* K2PdAs2 (Cmcm): r2SCAN+rVV10 formation energy per atom -0.6 eV per atom
* Bi2GeTe4 (I-4m2): DFT-r2SCAN formation energy per atom -0.1 eV per atom [experimental value: Bi2GeTe4 (R-3m): formation enthalpy -114 kJ/mol]
* BaSnF6 (Fm-3m): DFT-r2SCAN (remark: without LO-TO splitting) highest Γ-point phonon frequency 602 cm⁻¹
* MgNiCuIn (F-43m): DFT-r2SCAN reflectance (λ = 450 nm) 65 %, reflectance (λ = 550 nm) 49 %, reflectance (λ = 633 nm) 35 %, reflectance (λ = 650 nm) 37 %
* Al2SiO (I-42d): HSE06 + spin-orbit coupling intrinsic σ/τ at room temperature 9.8 ×10¹⁸ per Ω m s, intrinsic σ/τ at 600 K 13 ×10¹⁸ per Ω m s, intrinsic σ/τ at 900 K 17 ×10¹⁸ per Ω m s
* MoPt2-type VNi2, +1.6% biaxial strain in the (010) plane: DFT-r2SCAN lowest zone-center optical phonon frequency (negative if imaginary) 195.0 cm⁻¹
* AgP3Se6 (C2): DFT-r2SCAN refractive index with the optical electric field at polar angle 1° from the z-axis and azimuthal angle 0° from the x-axis 2.526, refractive index for light polarized along the b axis 3.403, refractive index with the optical electric field at polar angle 89° from the z-axis and azimuthal angle 180° from the x-axis 3.504
* Mn2Ir(021) surface (Cmcm): DFT-r2SCAN workfunction 3.7 eV
* Sr3Au4Ga4 (Immm), neutral strontium vacancy defect (Vac(Sr)): DFT-r2SCAN net moment change per monovacancy (ΔM_vac) 0.00 μ_B
* Si(CN2)2 (Pn-3m): DFT-r2SCAN ρ 1.23 g/cm3, formation energy with respect to competing phases 222 meV per atom, cohesive energy Ec 5.79 eV per atom
* K2ZnGeO4 (Pca21): DFT-r2SCAN V/N 15 Å³/atom
* SrMg2Si2 (I4/mmm): DFT-r2SCAN shear modulus G 43.5 GPa, Young modulus 104 GPa, Poisson ratio 0.19, ρ 2.83 g/cm3, hydrostatic bulk modulus 56.0 GPa, elastic anisotropy index Aᵁ 0.10
* ordered W0.5Mo0.5Se2 (Cmm2): r2SCAN+rVV10 Vzz at the W nucleus -18.1 ×10²¹ V/m², quadrupole asymmetry parameter for tungsten 0.01, Vzz at the Mo nucleus -6.64 ×10²¹ V/m², quadrupole asymmetry parameter for molybdenum 0.18, magnitude of the Mo quadrupole coupling constant 3.53 MHz, highest NQR transition frequency for Mo 1.05 MHz
* CaHfN2 (R-3m), at 600 K: DFT-r2SCAN median MFP of heat-carrying phonons 10 nm, median velocity of the phonons responsible for heat conduction 3.5 km s⁻¹, median relaxation time of heat-carrying phonons 3.3 ps
* Sr5Fe4WO15 (C2/m): r2SCAN+U V/N 12 Å³/atom
* zincblende Ge0.5Si0.5, tungsten in an interstitial position (W(i)): r2SCAN with HSE06 band edges number of singly occupied orbitals in the +1 charge state 1, number of singly occupied orbitals in the 0 charge state 0.00
* Ba2Pt4SnBi3 (P-4m2): r2SCAN+rVV10 formation energy per atom -0.7 eV per atom
* Mg2Rh5ZnAs2 (P4/mbm): DFT-r2SCAN free-carrier plasma energy without interband screening 3.60 eV, minimum unscreened plasma energy over polarizations 2.40 eV, lowest plasmon frequency 18.40 eV, plasmonic figure of merit −ε′/ε″ at 633 nm 0.19, opaque-surface solar absorptance α_sol 42 %, visible light transmission (VLT) through a 10 nm film 30 %
* AgInTe2 (P-4m2), holes: HSE06 + spin-orbit coupling thermopower S with 1e+18 carriers/cm³ at 900 K -3 μV/K, thermopower S with 1e+19 carriers/cm³ at 900 K 376 μV/K, thermopower S with 1e+20 carriers/cm³ at 900 K 220 μV/K, thermopower S with 1e+21 carriers/cm³ at 900 K 95 μV/K
* MgCdZnSe3 (R3m): DFT-PBEsol (remark: without LO-TO splitting) highest Γ-point phonon frequency 293 cm⁻¹
* Mg2IrPt (Fm-3m): DFT-r2SCAN L* value 86, a* -1, yellowness (b*) 7, CIELAB chroma C* 7
* NaCdAs (Pnma), Cd vacancy, in the growth that favours it most: r2SCAN with HSE06 band edges defect formation enthalpy with the Fermi energy at midgap 1.37 eV
* BaAg2S2 (P-3m1), interstitial sulfur (S(i)): r2SCAN with HSE06 band edges number of singly occupied orbitals in the +1 charge state 1, number of singly occupied orbitals in the 0 charge state 0.00, number of singly occupied orbitals in the -2 charge state 0.00
* Pd5Se (P-1): PET-OMat-S (machine-learned potential) bulk elastic modulus 145 GPa
* Pb2Bi2Se5 (P-3m1): DFT-HSE06 theoretical Eg^dir 0.92 eV, theoretical band gap in the presence of spin-orbit coupling 0.28 eV, theoretical minimum vertical band gap in the presence of SOC 0.28 eV
* Mg3Pd5Ti3O19 (P-1): r2SCAN+U V/N 11 Å³/atom
* Sc5Mg2Ir2In (P4/mbm): DFT-r2SCAN average Bader volume per Sc atom 13.4 Å^3, average Bader volume per Mg atom 18.1 Å^3, average Bader volume per Ir atom 39.6 Å^3, average Bader volume per In atom 39.9 Å^3
* Cd7Se5Te2 (R3m): Stillinger-Weber (force field) elastic stiffness constant C44 24.87 GPa, Poisson's ratio (Hill) 0.272, polycrystalline P-wave velocity 3.813 km s⁻¹, polycrystalline shear wave velocity 2.134 km s⁻¹, Debye temperature from elastic wave velocities 229.1 K
* AlN (R3m), at 2.5 GPa: DFT-r2SCAN lowest zone-center optical phonon frequency (negative if imaginary) 144.9 cm⁻¹, mean κ_lat (T = 300 K) 243.0 W/m·K, κL (⊥ c, 300 K) 269.1 W/m·K, isotopically pure lattice thermal conductivity κ_pure at room temperature, averaged over x, y and z 243.3 W/m·K [experimental value: AlN (P63mc) at ambient pressure: thermal conductivity 250 W/(m K) (ceramic), thermal conductivity 180 W/(m K) (substrate ceramic)]
* ordered Zr0.25Ti0.75S2 (R-3m): r2SCAN+D3(BJ) directional harmonic mean hole mass ⟨1/mh*⟩⁻¹ 0.263 m₀, shear modulus (VRH average) 20.64 GPa, VRH Young's modulus 52.91 GPa, elastic stiffness constant C11 149.0 GPa, elastic stiffness constant C12 30.23 GPa
* chalcopyrite In0.5Ga0.5P: r2SCAN + spin-orbit coupling 900 K thermoelectric power (TEP) without doping -472 μV/K
* Ge46S35Se19 glass: r2SCAN with HSE06's shift (remark: a learned potential made the glass; this method failed a lab check: Tauc gap, between like materials) theoretical Tauc band gap 1.101 eV